Q: What does AMSET without the carriers' screening of phonons (r2SCAN's bands fitted to HSE06's, with spin-orbit coupling) give for WMg3N4 (Pmn21)?
A: The mobility of holes at 900 K by AMSET is 1 cm²/(V s), the peak power factor with holes at 900 K by AMSET is 4.3 μW/(cm K²), the Seebeck coefficient with 10¹⁹ holes per cm³ at 900 K by AMSET is 630 μV/K, the peak figure of merit with holes at 900 K for an assumed lattice is 0.36, the mobility of holes at 900 K by AMSET along the second-best axis is 0.0 cm²/(V s) and the rate at which polar phonons scatter holes in the pure crystal at 900 K is 503.5 per ps.